HSEsol run on monoclinic Mg₃ZnSe₄ (Pm) finished: volume of the unit cell (8 atoms) = 199.8 Å³
PBEsol run on orthorhombic Cd₂Sn₂SSe₃ (Pmm2) finished: unit cell volume (8 atoms) = 190.2 Å³
r2SCAN run on MoNi2Cu (P4/mmm) finished: volume of the unit cell = 47.69 Å³, number of atoms in the cell = 4
PBEsol run on In2BP2As (P3m1) finished: conventional cell volume (Z = 1) = 128.7 Å³, volume per atom = 21.45 Å³
SCAN run on hexagonal HfNbN₂ (P6̄m2) finished: cell volume V = 44.36 Å³, number of atoms in the cell = 4
SevenNet-l3i5 (machine-learned potential) run on orthorhombic MnFe₇ (Cmmm) finished: conventional cell volume (16 atoms) = 180.9 Å³
LDA run on monoclinic Mo₂S₃Se (C2/m) finished: conventional cell volume (24 atoms) = 423.9 Å³, volume per atom = 17.66 Å³
r2SCAN run on SrNi2P2 (I4/mmm) finished: unit cell volume = 167.8 Å³, number of formula units Z = 2
LAK run on Nb2CuSn (P4/mmm) finished: unit cell volume (4 atoms) = 72.64 Å³
MACE-MPA-0 (machine-learned potential) run on HfSe2 (Pbca) finished: unit cell volume (Z = 8) = 543.8 Å³
LDA run on hexagonal NaVSeS (P6̄m2) finished: unit cell volume = 133.4 Å³, number of formula units Z = 2, volume per atom = 16.68 Å³
r2SCAN+U+rVV10 run on monoclinic zinc tungsten oxide (P2/c) finished: cell volume = 130.2 Å³, number of atoms in the cell = 12
r2SCAN+rVV10 run on Be3Sb2 (P42/nmc) finished: unit-cell volume (40 atoms) = 753.6 Å³
r2SCAN run on orthorhombic In₃GaPAs₃ (Pmm2) finished: unit cell volume (8 atoms) = 210.3 Å³, volume per atom = 26.29 Å³
r2SCAN run on trigonal Ba₂CaS₃ (P3̄m1) finished: cell volume V = 177.5 Å³, number of atoms in the cell = 6
MACE-MPA-0 (machine-learned potential) run on orthorhombic CdZnHf₄O₁₀ (Amm2) finished: unit-cell volume (32 atoms) = 457.8 Å³